{"formula": "sinhalite (MgAlBO4)", "xc": "r2SCAN meta-GGA", "vibrational free energy (50 K) [meV/atom]": 101, "vibrational free energy (100 K) [meV/atom]": 101, "vibrational free energy (200 K) [meV/atom]": 98, "vibrational free energy (298 K) [meV/atom]": 90, "vibrational free energy (600 K) [meV/atom]": 37, "vibrational free energy (1000 K) [meV/atom]": -84}
{"formula": "Ag3Zn4F12", "sg": "Im-3", "xc": "r2SCAN meta-GGA", "vibrational free energy (50 K) [meV/atom]": 39, "vibrational free energy (100 K) [meV/atom]": 36, "vibrational free energy (200 K) [meV/atom]": 19, "vibrational free energy (298 K) [meV/atom]": -7, "vibrational free energy (600 K) [meV/atom]": -130, "vibrational free energy (1000 K) [meV/atom]": -351}